Formula	Symmetry	Case	Method	Remark	Result
orthorhombic VNiPt2	Pmmn, No. 59	-	r2SCAN meta-GGA	-	minimum V–Pt interatomic distance 2.57 Å; minimum Ni–Pt interatomic distance 2.62 Å
monoclinic Sc2(SeO3)2(SeO4)	P2_1/c, No. 14	C at the O position, site 4e at 0.27 0.72 0.88	r2SCAN with HSE06 band edges	-	no-phonon line energy for electron trapping by the defect in charge state -1 1.79 eV; Franck-Condon shift dFC for capture of an electron by a center of charge -1 0.68 eV; average phonon energy ⟨ħω⟩ for electron trapping at a defect of charge -1 71 meV; lower limit of the Huang-Rhys parameter for electron capture at q = -1 9.6; classical barrier for electron capture by multiphonon emission at a center of charge -1 0.45 eV; peak photon energy emitted if electron capture by the -1 charge state is radiative 1.11 eV
rhombohedral ScIn3S6	R-3, No. 148	+1% biaxial strain in the (10-10) plane	HSE06 hybrid DFT	-	theoretical electronic band gap 2.02 eV
orthorhombic Pd4InSn2Sb	Pmm2, No. 25	on the lattice of Ni4InSn2Sb	r2SCAN meta-GGA	-	Debye temperature (elastic) 246.1 K
orthorhombic MgCo6Zn6	Immm, No. 71	-	r2SCAN+SOC	-	magnetocrystalline anisotropy K 1.25 MJ/m³; magnetocrystalline anisotropy energy 0.22 meV per magnetic atom; magnetic anisotropy field HK 5.3 T; magnetic hardness parameter κ 2.13; theoretical (BH)_max 69 kJ/m³; spin magnetization 0.59 T
rhombohedral VSb3Se8	R-3m, No. 166	at 600 K	r2SCAN+rVV10	metallic, and in good metals electrons carry most of the heat; the lattice part leaves out scattering by electrons, so may be too high	lattice thermal conductivity 3.0 W/mK; monoisotopic lattice thermal conductivity 3.0 W/mK; lattice thermal conductivity at a grain size of 100 nm 2.1 W/mK; lattice thermal diffusivity (D_lat) 1.9 mm²/s; heat capacity at constant volume (Cv) 1.59 MJ/(m³ K); heat-capacity-weighted anharmonic linewidth (% of frequency) 3.0
orthorhombic KH2N	P2_12_12, No. 18	(010) facet, 10.5 Å film	DFT (PBEsol)	-	surface formation energy 0.11 J m⁻²
tetragonal Cd2SnSiAs4	I-4, No. 82	-	r2SCAN+rVV10	-	298 K rms displacement ⟨u_c²⟩^(1/2) of cadmium atoms 0.133 Å; root-mean-square displacement of cadmium perpendicular to the c axis at 298 K 0.129 Å; 298 K rms displacement ⟨u_c²⟩^(1/2) of tin atoms 0.099 Å; root-mean-square displacement of tin perpendicular to the c axis at 298 K 0.104 Å; 298 K rms displacement ⟨u_c²⟩^(1/2) of silicon atoms 0.093 Å; root-mean-square displacement of silicon perpendicular to the c axis at 298 K 0.096 Å
glassy lanthanum zirconium oxynitride (La0.9Zr0.1O0.791N0.506)	-	-	r2SCAN+rVV10	a learned potential made the glass	minimum thermal conductivity at 300 K (Cahill-Pohl model) 0.62 W/mK; high-temperature minimum thermal conductivity (Cahill model) 0.66 W/mK; longitudinal speed of sound 4.16 km/s; S-wave velocity 2.08 km/s
orthorhombic SrYFe2O6	Pmn2_1, No. 31	-	r2SCAN+U	-	principal EFG component Vzz at the Sr site 4.28 ×10²¹ V/m²; asymmetry parameter η of the Sr EFG tensor 1; Sr quadrupolar coupling magnitude 31.6 MHz; maximum strontium nuclear quadrupole resonance (NQR) frequency 4.81 MHz; principal EFG component Vzz at the Y site -5.90 ×10²¹ V/m²; asymmetry parameter η of the Y EFG tensor 0.19
Ba2Mg4Ga3Al	P-4m2	-	r2SCAN meta-GGA	-	DOS at the Fermi level 0.56 per eV per atom
BiF5	I4/m	(100) surface, ending in F over F, from the bulk band edges	r2SCAN+rVV10	-	surface ionization energy 11.03 eV
orthorhombic CaAuGe	Pnma, No. 62	-	r2SCAN meta-GGA	-	total DOS at the Fermi energy calculated with SOC 0.24 per eV per atom
triclinic C4H5N3O2	P1, No. 1	at 3 GPa	r2SCAN+D3(BJ)	without LO-TO splitting	maximum zone-center phonon frequency (no LO-TO splitting) 3261 cm^-1
orthorhombic Rb2TlCo2F7	Imm2, No. 44	-	r2SCAN+U	-	principal EFG component Vzz at the Rb site -0.63 ×10²¹ V/m²; asymmetry parameter η of the Rb EFG tensor 0.21; Rb quadrupolar coupling magnitude 2.04 MHz; maximum rubidium nuclear quadrupole resonance (NQR) frequency 1.03 MHz; principal EFG component Vzz at the Tl site 0.56 ×10²¹ V/m²; asymmetry parameter η of the Tl EFG tensor 0.06
kesterite AgCuZnSnSe4	-	at 300 K	r2SCAN+rVV10	-	lattice thermal conductivity along the a axis 1.9 W/mK; κph ∥ b 1.9 W/mK; phonon thermal conductivity parallel to c 1.9 W/mK